DFT results

Task: estimate the DFT-r2SCAN result for intermetallic Sr$_4$Pd$_2$Ag$_5$ (#10).
Answer: unscreened free-carrier plasma energy ħω_p 4.42 eV, lowest principal unscreened plasma frequency 3.96 eV, first (lowest) plasmon energy 7.33 eV, plasmonic figure of merit −ε′/ε″ at 633 nm 0.39, opaque-surface solar absorptance α$_{sol}$ 42 % and light transmittance τ$_v$ of a 10 nm layer 42 %

Task: estimate the DFT-r2SCAN result for Ca$_2$CoRu$_3$Si$_4$ (calcium cobalt ruthenium silicide) (#115).
Answer: unscreened free-carrier plasma energy ħω_p 3.16 eV, lowest principal unscreened plasma frequency 2.92 eV, first (lowest) plasmon energy 18.90 eV, opaque-surface solar absorptance α$_{sol}$ 49 %, light transmittance τ$_v$ of a 10 nm layer 30 % and spectral extent of optical hyperbolicity 0.00 eV

Task: estimate the DFT-r2SCAN result for ZrPd$_2$Si$_2$ (zirconium palladium silicide) (#36).
Answer: unscreened free-carrier plasma energy ħω_p 3.15 eV, lowest principal unscreened plasma frequency 2.80 eV, first (lowest) plasmon energy 17.91 eV, opaque-surface solar absorptance α$_{sol}$ 46 %, light transmittance τ$_v$ of a 10 nm layer 29 % and spectral extent of optical hyperbolicity 0.00 eV

Task: estimate the DFT-r2SCAN result for NaYCu$_2$Sb$_2$ (sodium yttrium copper antimonide) (#164).
Answer: unscreened free-carrier plasma energy ħω_p 2.34 eV, lowest principal unscreened plasma frequency 1.11 eV, first (lowest) plasmon energy 0.71 eV, width of the transparency window above the plasmon 0.19 eV, opaque-surface solar absorptance α$_{sol}$ 59 % and light transmittance τ$_v$ of a 10 nm layer 34 %

Q: What does DFT-r2SCAN give for CaCu$_3$P$_2$ (calcium copper phosphide) (#12)?
A: The unscreened free-carrier plasma energy ħω_p is 2.73 eV, the lowest principal unscreened plasma frequency is 1.84 eV, the first (lowest) plasmon energy is 16.75 eV, the opaque-surface solar absorptance α$_{sol}$ is 56 %, the light transmittance τ$_v$ of a 10 nm layer is 30 % and the spectral extent of optical hyperbolicity is 0.00 eV.

Task: estimate the r2SCAN+rVV10 result for Ba$_2$SbS$_3$ (#71).
Answer: unscreened free-carrier plasma energy ħω_p 2.80 eV, lowest principal unscreened plasma frequency 0.23 eV, first (lowest) plasmon energy 0.82 eV, width of the transparency window above the plasmon 0.00 eV, opaque-surface solar absorptance α$_{sol}$ 63 % and light transmittance τ$_v$ of a 10 nm layer 76 %

Task: estimate the DFT-r2SCAN result for ScTaC (scandium tantalum carbide) (#59).
Answer: unscreened free-carrier plasma energy ħω_p 3.47 eV, lowest principal unscreened plasma frequency 1.73 eV, first (lowest) plasmon energy 18.25 eV, plasmonic figure of merit −ε′/ε″ at 633 nm 0.14, opaque-surface solar absorptance α$_{sol}$ 47 % and light transmittance τ$_v$ of a 10 nm layer 36 %

Q: What does DFT-r2SCAN give for PrIr2Ge2 (P4/nmm)?
A: The unscreened free-carrier plasma energy ħω_p is 3.94 eV, the lowest principal unscreened plasma frequency is 2.09 eV, the first (lowest) plasmon energy is 17.72 eV, the opaque-surface solar absorptance α$_{sol}$ is 45 %, the light transmittance τ$_v$ of a 10 nm layer is 28 % and the spectral extent of optical hyperbolicity is 0.00 eV.

Q: What does DFT-r2SCAN give for intermetallic Mg$_5$Au$_2$ (#15)?
A: The unscreened free-carrier plasma energy ħω_p is 4.80 eV, the lowest principal unscreened plasma frequency is 4.28 eV, the first (lowest) plasmon energy is 9.69 eV, the plasmonic figure of merit −ε′/ε″ at 633 nm is 1.5, the opaque-surface solar absorptance α$_{sol}$ is 20 % and the light transmittance τ$_v$ of a 10 nm layer is 25 %.

Q: What does DFT-r2SCAN give for intermetallic CaIn$_4$Ga$_2$ (#65)?
A: The unscreened free-carrier plasma energy ħω_p is 6.00 eV, the lowest principal unscreened plasma frequency is 5.87 eV, the first (lowest) plasmon energy is 11.65 eV, the plasmonic figure of merit −ε′/ε″ at 633 nm is 0.81, the opaque-surface solar absorptance α$_{sol}$ is 23 % and the light transmittance τ$_v$ of a 10 nm layer is 14 %.

Task: estimate the DFT-r2SCAN result for BaAg$_2$BS$_4$ (#121).
Answer: unscreened free-carrier plasma energy ħω_p 2.27 eV, lowest principal unscreened plasma frequency 2.20 eV, first (lowest) plasmon energy 14.57 eV, opaque-surface solar absorptance α$_{sol}$ 75 %, light transmittance τ$_v$ of a 10 nm layer 91 % and spectral extent of optical hyperbolicity 0.00 eV

Q: What does DFT-r2SCAN give for intermetallic CaY$_2$Ag$_3$ (#164)?
A: The unscreened free-carrier plasma energy ħω_p is 4.17 eV, the lowest principal unscreened plasma frequency is 3.77 eV, the first (lowest) plasmon energy is 11.20 eV, the plasmonic figure of merit −ε′/ε″ at 633 nm is 0.66, the opaque-surface solar absorptance α$_{sol}$ is 35 % and the light transmittance τ$_v$ of a 10 nm layer is 51 %.

Task: estimate the r2SCAN+rVV10 result for AuGe2Te2 (C2/c).
Answer: unscreened free-carrier plasma energy ħω_p 3.27 eV, lowest principal unscreened plasma frequency 2.78 eV, first (lowest) plasmon energy 15.92 eV, opaque-surface solar absorptance α$_{sol}$ 48 %, light transmittance τ$_v$ of a 10 nm layer 21 % and spectral extent of optical hyperbolicity 0.00 eV

Q: What does DFT-r2SCAN give for Ta4Nb3Ru (P4/mmm)?
A: The unscreened free-carrier plasma energy ħω_p is 6.33 eV, the lowest principal unscreened plasma frequency is 4.14 eV, the first (lowest) plasmon energy is 21.94 eV, the plasmonic figure of merit −ε′/ε″ at 633 nm is 0.33, the opaque-surface solar absorptance α$_{sol}$ is 33 % and the light transmittance τ$_v$ of a 10 nm layer is 21 %.

Q: What does DFT-r2SCAN give for ScZr2Au6 (C2/m)?
A: The unscreened free-carrier plasma energy ħω_p is 3.35 eV, the lowest principal unscreened plasma frequency is 3.02 eV, the first (lowest) plasmon energy is 11.65 eV, the opaque-surface solar absorptance α$_{sol}$ is 48 %, the light transmittance τ$_v$ of a 10 nm layer is 23 % and the spectral extent of optical hyperbolicity is 0.00 eV.

Q: What does DFT-r2SCAN give for intermetallic Ba$_2$ScPt$_4$Ga$_3$ (#115)?
A: The unscreened free-carrier plasma energy ħω_p is 3.63 eV, the lowest principal unscreened plasma frequency is 1.98 eV, the first (lowest) plasmon energy is 12.01 eV, the plasmonic figure of merit −ε′/ε″ at 633 nm is 0.39, the opaque-surface solar absorptance α$_{sol}$ is 42 % and the light transmittance τ$_v$ of a 10 nm layer is 37 %.

Task: estimate the DFT-r2SCAN result for intermetallic Ba$_2$Au$_4$Zn$_3$Bi (#115).
Answer: unscreened free-carrier plasma energy ħω_p 3.57 eV, lowest principal unscreened plasma frequency 2.46 eV, first (lowest) plasmon energy 10.22 eV, plasmonic figure of merit −ε′/ε″ at 633 nm 0.56, opaque-surface solar absorptance α$_{sol}$ 34 % and light transmittance τ$_v$ of a 10 nm layer 28 %

Task: estimate the DFT-r2SCAN result for ScRu$_3$C (scandium ruthenium carbide) (#221).
Answer: unscreened free-carrier plasma energy ħω_p 4.36 eV, first (lowest) plasmon energy 10.12 eV, opaque-surface solar absorptance α$_{sol}$ 49 %, light transmittance τ$_v$ of a 10 nm layer 20 % and avg. Im ε$_{inter}$ for λ from 800 to 2500 nm 21

Task: estimate the DFT-r2SCAN result for NbCo7 (Fm-3m).
Answer: unscreened free-carrier plasma energy ħω_p 3.74 eV, first (lowest) plasmon energy 11.73 eV, plasmonic figure of merit −ε′/ε″ at 633 nm 0.20, opaque-surface solar absorptance α$_{sol}$ 35 %, light transmittance τ$_v$ of a 10 nm layer 15 % and avg. Im ε$_{inter}$ for λ from 800 to 2500 nm 55

Q: What does DFT-r2SCAN give for Ti2Pt3Cu2 (C2/m)?
A: The unscreened free-carrier plasma energy ħω_p is 3.78 eV, the lowest principal unscreened plasma frequency is 3.37 eV, the first (lowest) plasmon energy is 12.30 eV, the opaque-surface solar absorptance α$_{sol}$ is 44 %, the light transmittance τ$_v$ of a 10 nm layer is 19 % and the spectral extent of optical hyperbolicity is 0.00 eV.

Task: estimate the DFT-r2SCAN result for intermetallic Ti$_3$Fe$_2$Rh (#123).
Answer: unscreened free-carrier plasma energy ħω_p 4.32 eV, first (lowest) plasmon energy 14.18 eV, opaque-surface solar absorptance α$_{sol}$ 43 %, light transmittance τ$_v$ of a 10 nm layer 23 %, spectral extent of optical hyperbolicity 0.00 eV and avg. Im ε$_{inter}$ for λ from 800 to 2500 nm 35

Task: estimate the DFT-r2SCAN result for intermetallic Sr$_2$IrSn$_6$ (#38).
Answer: unscreened free-carrier plasma energy ħω_p 4.05 eV, lowest principal unscreened plasma frequency 1.72 eV, first (lowest) plasmon energy 12.48 eV, plasmonic figure of merit −ε′/ε″ at 633 nm 0.08, opaque-surface solar absorptance α$_{sol}$ 42 % and light transmittance τ$_v$ of a 10 nm layer 32 %

Task: estimate the DFT-r2SCAN result for intermetallic Ca$_2$AgIn$_8$ (#123).
Answer: unscreened free-carrier plasma energy ħω_p 6.00 eV, lowest principal unscreened plasma frequency 5.35 eV, first (lowest) plasmon energy 11.39 eV, plasmonic figure of merit −ε′/ε″ at 633 nm 1.3, opaque-surface solar absorptance α$_{sol}$ 20 % and light transmittance τ$_v$ of a 10 nm layer 20 %

Q: What does DFT-r2SCAN give for intermetallic Sr$_2$Zn$_4$AlSn$_3$ (#115)?
A: The unscreened free-carrier plasma energy ħω_p is 4.33 eV, the lowest principal unscreened plasma frequency is 1.70 eV, the first (lowest) plasmon energy is 12.35 eV, the opaque-surface solar absorptance α$_{sol}$ is 43 %, the light transmittance τ$_v$ of a 10 nm layer is 16 % and the spectral extent of optical hyperbolicity is 0.15 eV.